## elpasolite Cs2KCrF6
r²SCAN+U results
cell volume (40 atoms): 727.6 Å³

## rock-salt SrPo
r²SCAN+rVV10 results
unit cell volume (8 atoms): 316.0 Å³
volume per atom: 39.50 Å³

## SnGeO4 (P21/c, #14)
rigid-ion Morse (force field) results
unit cell volume (12 atoms): 127.4 Å³
volume per atom: 10.62 Å³

## Cu3In2AlO6 (C2/m, #12)
r²SCAN results
cell volume V: 295.9 Å³
number of atoms in the cell: 24
volume per atom: 12.33 Å³

## K2Co2O5 (R-3m, #166)
r²SCAN+U results
cell volume V (hexagonal axes, Z = 3): 431.2 Å³
volume per atom: 15.97 Å³

## BaCaPtAl (R3m, #160)
mBEEF results
volume of the conventional unit cell (hexagonal axes, Z = 3): 405.2 Å³

## Os4Ga (I4/m, #87)
GGA-PBEsol results
volume of the unit cell (Z = 2): 139.7 Å³
volume per atom: 13.97 Å³

## ZrTiVN3 (Imm2, #44)
GGA-PBEsol results
unit cell volume: 119.2 Å³
number of atoms in the cell: 12
volume per atom: 9.929 Å³

## Cd2ZnO3 (C2/m, #12)
DFT-LDA results
conventional cell volume (Z = 4): 309.4 Å³
volume per atom: 12.89 Å³

## YHf2Zr10C8O8 (C2/m, #12)
r²SCAN results
cell volume: 807.9 Å³
number of atoms in the cell: 58

## SnSe2 (P42/mnm, #136)
PBE+D3(BJ) results
unit cell volume: 165.5 Å³
number of atoms in the cell: 6

## ZrOsIrAl (F-43m, #216)
vdW-DF results
cell volume: 262.5 Å³
number of atoms in the cell: 16

## Zr2Pt2GaAs (I-42d)
r²SCAN results
cell volume V: 472.9 Å³
number of atoms in the cell: 24

## KSnSb (P63mc, #186)
GGA-PBEsol results
conventional cell volume: 215.3 Å³
number of formula units Z: 2

## Ca3PIBr2 (P4/mmm, #123)
rMS-RPBEl results
unit cell volume: 226.3 Å³
number of formula units Z: 1

## Pd2Au8Ag (C2/m)
GGA-PBEsol results
cell volume: 362.1 Å³
number of formula units Z: 2

## Na3RhO4 (I4/mmm, #139)
MACE-MPA-0 (machine-learned potential) results
unit cell volume (Z = 2): 220.6 Å³

## AgLiCdO2 (C2/m)
r²SCAN results
volume of the unit cell: 257.3 Å³
number of atoms in the cell: 20

## Sc2Pt5Ga (Pbam, #55)
r²SCAN results
cell volume V (16 atoms): 253.3 Å³
volume per atom: 15.83 Å³

## PbGe7Si8S32 (P-4, #81)
r²SCANh results
cell volume (48 atoms): 1131 Å³

## C22H18N4O6 (P-1, #2)
r²SCAN+rVV10 results
volume of the unit cell: 457.5 Å³
number of atoms in the cell: 50

## Ca4CuAuN2 (Amm2)
r²SCAN results
conventional cell volume: 310.1 Å³
number of formula units Z: 2

## PrNiBi2 (P4/nmm, #129)
r²SCAN results
unit cell volume: 205.5 Å³
number of atoms in the cell: 8

## Sn3Pb3STe5 (Cm)
GGA-PBEsol results
unit cell volume: 740.8 Å³
number of formula units Z: 2

## BaMgBi2 (I4/mmm, #139)
SevenNet-0 (machine-learned potential) results
cell volume (Z = 4): 569.7 Å³

## bcc Au
r²SCAN results
unit cell volume: 35.32 Å³
number of atoms in the cell: 2

## TiPdPt (P63/mmc)
r²SCAN results
unit cell volume (6 atoms): 92.21 Å³

## LiI7O18 (P3, #143)
r²SCAN+rVV10 results
unit cell volume: 381.4 Å³
number of atoms in the cell: 26
volume per atom: 14.67 Å³

## KInSe2 (I-42d, #122)
MACE-MPA-0 (machine-learned potential) results
cell volume (Z = 4): 548.7 Å³

## NiCu2 (Immm, #71)
DFT-LDA results
conventional cell volume: 63.57 Å³
number of atoms in the cell: 6

## AgScSnO4 (I-4, #82)
SevenNet-0 (machine-learned potential) results
volume of the unit cell (14 atoms): 261.3 Å³

## ScGaS3 (R3c, #161)
GGA-PBE results
volume of the conventional unit cell (hexagonal axes): 609.0 Å³
number of formula units Z: 6
volume per atom: 20.30 Å³